Calculated properties

PBE predicts that ε-TaN in P-62m has a net magnetic moment of 0.00 μB per formula unit.
r2SCAN+U gives monoclinic Ca2MnSbO6 in P2_1/m a magnetic moment of 0.00 μB/formula unit.
r2SCAN gives monoclinic VMo2Pd8 in C2/m a net moment per formula unit of 0.00 μB.
r2SCAN gives tetragonal HfFeIr2Co2Ga2 in P-4m2 (remark: another spin order may be lower) a total magnetic moment per formula unit of 5.84 μB.
HSE06 predicts that orthorhombic CuGeO3 in Pmma (remark: not the ground state) has a total spin moment of 1.0 μB per formula unit.
r2SCAN+rVV10 gives tetragonal BeGe2P2 in P-4m2 a net magnetisation of 0.00 μB per formula unit.
r2SCAN gives tetragonal AgPN2 in I-42d a net magnetic moment of 0.00 μB/formula unit.
r2SCAN+rVV10 predicts that tetragonal CsNaTe2 in I4/mcm has a net moment per formula unit of 0.00 μB.
r2SCAN gives cubic Fe7Co8Sb in Pm-3m a magnetic moment of 35.59 μB per formula unit.
HSE06 predicts that tetragonal K2TbNb5O15 in P4/mbm (remark: 4f moments left out) has a net magnetisation of 0.00 μB per formula unit.
r2SCAN predicts that rhombohedral MnIr2Al4 in R-3m has a total spin moment of 3.33 μB/formula unit.
HSE06 predicts that rhombohedral PbCu9Cd3Sb3S13 in R3 has a net moment per formula unit of 0.00 μB.
r2SCAN0 predicts that hexagonal CeNi2Al3 in P6/mmm has a net moment of 0.98 μB/formula unit.
LDA gives FePtPdNi in Pmmm a total spin moment of 4.56 μB/formula unit.
r2SCAN+rVV10 gives CuAu-type NaBi a magnetic moment of 0.00 μB per formula unit.
r2SCAN gives orthorhombic CaY2Rh2GeSi2 in Cmcm a total spin moment of 0.00 μB/formula unit.
r2SCAN+U+rVV10 gives monoclinic NaAg2MnCl6 in C2/m (remark: the magnetic order is undecided) a net moment per formula unit of 4.0 μB.
r2SCANh gives rhombohedral RbLuO2 in R-3m a total spin moment of 0.00 μB/formula unit.
r2SCAN+rVV10 gives cubic RuPtAs in Fm-3m a total spin moment of 0.00 μB per formula unit.
v2-sregTM gives orthorhombic Mn3Co5 in Pmm2 (remark: doubtful; another spin order may be lower) a magnetic moment of 5.61 μB/formula unit.
r2SCAN gives tetragonal MgTi5Mn4 in P4/mmm a net moment of 1.85 μB/formula unit.
HSE06 gives orthorhombic Tl3InO6 in Ibca a net moment per formula unit of 0.00 μB.
r2SCAN+U gives Mg2MnNb2O8 in C2/c a net magnetic moment of 0.00 μB/formula unit.
r2SCAN+rVV10 predicts that orthorhombic K2SiSb2 in Ibam has a magnetic moment of 0.00 μB per formula unit.
r2SCAN+rVV10 predicts that tetragonal Cs2NaYBi2 in P-4m2 has a total spin moment of 0.00 μB/formula unit.
PBE0 predicts that rhombohedral BaNiSe2O8 in R-3 has a total magnetization per formula unit of 2.00 μ_B.
r2SCAN predicts that cubic Mn2FeSi in F-43m has a net magnetic moment of 2.0 μB per formula unit.
r2SCAN predicts that tetragonal Ti2MoMn3 in P4/mmm has a magnetic moment of 0.77 μB/formula unit.
r2SCAN predicts that orthorhombic MgNiIn2 in Cmcm has a total spin moment of 0.00 μB per formula unit.
revPBE+D3 predicts that rutile-type FeF2 (remark: D3 may have made this false; in its own antiferromagnetic order) has a magnetic moment of 0.00 μB per formula unit.
r2SCAN-L predicts that tetragonal FeMnPt3Ni in P4mm (remark: not the ground state) has a magnetic moment per formula unit of 8.37 μB.
r2SCAN gives rhombohedral LiTaN2 in R-3m a total magnetization per formula unit of 0.00 μ_B.